Computed values

Formula	Space group	Case	Method	Remark	Result
Hf6MnCo5	Cmmm	-	r2SCAN + SOC	-	orbital moment per Mn atom (M ∥ c) 0.001 μ_B
La2GaAl7	P-4m2	-	DFT-r2SCAN	-	product of resistivity and electron mean free path along the least favourable axis 17.1 ×10⁻¹⁶ Ω m²
YCu4Si2	Cmmm	-	DFT-r2SCAN	-	ε′(633 nm) -1.9; Im(ε) at 633 nm 11
CH3I	Pnma	-	r2SCAN+rVV10	-	C 2p orbital occupancy per atom 3.4; centroid of the occupied C 2p PDOS (E_VBM = 0) -4.72 eV; H 1s orbital occupancy per atom 0.6; centroid of the occupied H 1s PDOS (E_VBM = 0) -5.41 eV; I 5p orbital occupancy per atom 5.0; centroid of the occupied I 5p PDOS (E_VBM = 0) -1.25 eV
ScMgZr2N	P4/mmm	-	DFT-r2SCAN	-	lightness (L*) 75; redness (a*) -3; b* -1; chroma C* 3
AgAlTe2	Pmc2_1	(010) surface plane	DFT-r2SCAN	-	γ_surf 0.15 J/m²
Na3Bi2CrSe6	C2/m	-	r2SCAN+rVV10 shifted to the HSE06 gap	-	RI (λ = 589 nm, ⊥ ab plane) 3.11; refractive index nb at 589 nm 3.68; index of refraction along a at a wavelength of 589 nm 3.71
TlAgB2Br8	R-3	-	r2SCAN+rVV10	-	convex hull distance ΔE_hull 10 meV per atom; cohesive energy 3.10 eV per atom; D_calc 5.10 g cm⁻³; E_form (SOC) -0.582 eV per atom
CaCu2GeSi	I4mm	-	DFT-PBEsol	without LO-TO splitting	highest phonon wavenumber at q = 0 (without LO–TO splitting) 342 1/cm
CdZnGa3As3S2	Pmn2_1	-	DFT-r2SCAN	-	total magnetic moment per atom 0.00 Bohr magnetons per atom
Ba2Se3	Cmc2_1	(010) surface plane, film 4.4 angstroms in thickness	DFT-HSE06	-	calculated lowest direct bandgap 2.867 eV
Ca4Ag2Sn	R-3m	-	DFT-r2SCAN	-	mean atoms-in-molecules (AIM) charge on Ca 1.29 e; mean atoms-in-molecules (AIM) charge on Ag -1.72 e; mean atoms-in-molecules (AIM) charge on Sn -1.73 e